Calculations on the (01-11) surface of YZr2N3 (P-3m1) with DFT-LDA yield a surface energy σ of 2.21 J/m2.
With PET-MAD-S 1.6 (machine-learned potential), we obtain for the (11-20) surface of Cd4ZnS4Se (R3m) (4.1 Å film) a surface energy σ of 0.38 J/m2.
With DFT (r2SCAN), we obtain for a (001) slab of B2AsP (I-42d) a surface energy σ of 2.02 J/m2.
Calculations on a (101) slab of Sr3Ga2O6 (I4/mmm) (t_film = 3.8 Å) with vdW-DF2 (remark: doubtful: it includes the strain energy of another functional's geometry) yield a surface energy σ of 0.82 J/m2.
Calculations on the (001) surface of BaSc2Si3O10 (P21/m) (ending in 2 O (out of BaO2) over Ba (out of BaO2) and Si2O2) with DFT (r2SCAN) yield a surface energy σ of 1.00 J/m2.
With DFT (r2SCAN), we obtain for a (10-10) slab of La5Si3 (P6_3/mcm) a surface energy σ of 0.90 J/m2.
With r²SCAN+rVV10, we obtain for a (411) slab of CdSb2 (I4_122) a surface energy σ of 0.56 J/m2.
With DFT (r2SCAN), we obtain for a (02-21) slab of AgAu (R-3m) a surface energy σ of 0.99 J/m2.
With DFT (r2SCAN), we obtain for a (114) slab of Ca3Cu4Sn4 (Immm) a surface energy σ of 0.82 J/m2.
With DFT (r2SCAN), we obtain for a (20-1) slab of Ba2AgMoO6 (C2/m) (terminated by half a plane of Ag over BaO2) a surface energy σ of 0.66 J/m2.
Calculations on a (310) slab of PtSnO4 (I4_1md) with DFT (r2SCAN) (remark: may be polar) yield a surface energy σ of 1.78 J/m2.
Calculations on a (100) slab of rutile TiO2 (P4_2/mnm) with DFT (r2SCAN) yield a surface energy σ of 0.92 J/m2. In the lab, TiO2 (rutile, P42/mnm) shows a mean surface energy of 2.2 J/m² (calorimetry).
Calculations on a (100) slab of Ta2P (Pnnm) (terminated by P over Ta) with DFT (r2SCAN) yield a surface energy σ of 2.18 J/m2.
With DFT (r2SCAN), we obtain for a (11-20) slab of RbPbF3 (R3c) (remark: perhaps lowered by a distortion) a surface energy σ of 0.16 J/m2.
Calculations on a (11-20) slab of 2H-CuFeO2 (P6_3/mmc) (terminated by CuFeO2 over CuFeO2) with r²SCAN+U yield a surface energy σ of 1.03 J/m2.
With r²SCAN+rVV10, we obtain for a (112) slab of In3SbSe2 (I4/mmm) a surface energy σ of 0.51 J/m2.